When C4SiTiV2 (P3m1, #156) (on the lattice of Ta2TiSiC4) is calculated with HSE06 hybrid DFT, the density of states within about 0.2 eV of the Fermi level is 0.303 states/eV per atom.
When AlCuIr2 (P4/mmm, #123) is calculated with r2SCAN meta-GGA, the density of states within about 0.2 eV of the Fermi level is 0.909 states/eV per atom, the mean Fermi velocity is 3.183 10⁵ m/s, the Drude plasma energy (mean over directions) is 5.107 eV, the Drude plasma energy (in the basal plane) is 5.090 eV, the Drude plasma energy (along c) is 5.141 eV and the resistivity times mean free path, ρλ (mean over directions) is 8.122 10⁻¹⁶ Ω m².
When TlBSe3 (Cc) is calculated with r2SCAN meta-GGA, the elastic constant (C46) is -3.1 GPa.
When H3BO3 (P-1) is measured, the formation enthalpy is -1089 kJ/mol, or -1.612 eV/atom (sassolite, 298 K). We ran r²SCAN+rVV10 on triclinic H3BO3 (P-1) and found that its formation energy is -1.63 eV/atom.
When Hg3STe3Zn (R3m, #160) is calculated with DFT-LDA, the volume is 29.7 Å³/atom.
When CsCuRhF6 (Imma) is calculated with r2SCAN meta-GGA, the electron mass (along c) is 8.1 m_e, the electron mass (along a) is 10 m_e and the electron mass (along b) is 15 m_e.
We ran r2SCAN meta-GGA on Co2Ga3Sc2 (C2/m, #12) and found that its states at the Fermi level is 0.47 per eV per atom.
When BaCoWO6 (C2) is calculated with r²SCAN+U, the mean spins with what they induce (Co) is 1 μB.
When InMg2N (Cmcm, #63) is calculated with r2SCAN meta-GGA, the unscreened plasma energy of free electrons is 3.98 eV, the least unscreened plasma energy over polarisations is 0.43 eV, the lowest plasmon is 7.02 eV, the sunlight absorbed by an opaque piece is 42 % and the width of hyperbolic range is 1.36 eV.
When HfO4Zr (P2_1/c, #14) is calculated with r2SCAN meta-GGA, the electron mass (at 17° from the normal to the ab plane) is 0.87 m_e, the electron mass (at 17° from a) is 1.1 m_e and the electron mass (along b) is 1.2 m_e.
We ran r2SCAN meta-GGA on GeMoPt2Si2 (Pmc2_1, #26) and found that its field gradient Vzz (Mo) is -3.24 ×10²¹ V/m², its field gradient's asymmetry (Mo) is 0.48, its quadrupole coupling size (Mo) is 1.73 MHz, its highest NQR line (Mo) is 0.497 MHz, its field gradient Vzz (Ge) is -7.70 ×10²¹ V/m² and its field gradient's asymmetry (Ge) is 0.52.
We ran r2SCAN meta-GGA on the 119Sn Mössbauer spectrum of IrO4Sn (Cmmm, #65) and found that its isomer shift against CaSnO3 or SnO2 (Sn) is 0.18 mm/s, its quadrupole splitting (Sn) is 0.45 mm/s, its field gradient Vzz (Sn) is -5.21 ×10²¹ V/m² and its field gradient's asymmetry (Sn) is 0.56.
When PuTe2Y (R-3m, #166) is calculated with r²SCAN+rVV10, the magnetic moment is 1.46 μB/atom.
When Nb4CN3 (Pmm2) is calculated with HSE06 hybrid DFT, the calculated band gap is 0.00 eV.
When the (111) facet of CuMn2Te4 (Fd-3m, #227) is calculated with r2SCAN meta-GGA, the surface energy is 0.43 J/m2.
When B4Ta2V (Immm, #71) is calculated with r2SCAN meta-GGA, the magnetic moment is 0.01 μB/atom.
When Cl6CsGeTl (P312, #149) is calculated with DFT (PBEsol), the bulk modulus is 14 GPa.
We ran r2SCAN meta-GGA on TaWIr2 (Pmmm) and found that its electrons per atom (filled shells, Ta 5d) is 4.0, its band centre from the Fermi level (filled shells, Ta 5d) is -2.93 eV, its electrons per atom (filled shells, W 5d) is 4.9, its band centre from the Fermi level (filled shells, W 5d) is -3.04 eV, its electrons per atom (filled shells, Ir 5d) is 7.9 and its band centre from the Fermi level (filled shells, Ir 5d) is -3.46 eV.
We ran DD-RSH-CAM on a H_{i} center in gahnite (Al2O4Zn) and found that its transition level above valence band (+1/-1) is 5.95 eV and its transition level below conduction band (+1/-1) is 1.96 eV.
When B3NP2 (P3m1, #156) is calculated with PET-OMAD-S (machine-learned potential), the lowest optical phonon at the zone centre (negative if imaginary) is 130.4 cm⁻¹.
When Cu2HgSe2SiTe2 (C2, #5) is calculated with r²SCAN with spin–orbit coupling (remark: The undoped crystal's own electrons and holes change the coefficient by 10 μV/K or more up to 10¹⁹ per cm³ at 600 K and up to 10²⁰ at 900 K, and the second set's often at heavier doping and lower temperature too. Those values, of which some even have their sign reversed, hang on the gap, and on giving electrons and holes the same relaxation time. r2SCAN usually makes a gap too narrow. HSE06 gives these bands a gap of 0.76 eV), the undoped Seebeck coefficient (300 K) is -197 μV/K, the undoped Seebeck coefficient (600 K) is -150 μV/K and the undoped Seebeck coefficient (900 K) is -133 μV/K.
We ran r2SCAN meta-GGA on SrPdF6 (Fm-3m) (+3% biaxial strain in the (001) plane) and found that its energy relative to the unstrained cell is 13.59 meV/atom and its mean in-plane stress, positive in tension is 3.268 GPa.
When CaSnZn (P4/nmm, #129) is calculated with vdW-DF-cx (remark: without LO-TO splitting), the highest zone-center phonon is 193 cm-1.
When RuScZnZr (F-43m, #216) is calculated with r2SCAN meta-GGA, the permittivity at 633 nm (ε1) is 3.9 and the permittivity at 633 nm (ε2) is 17.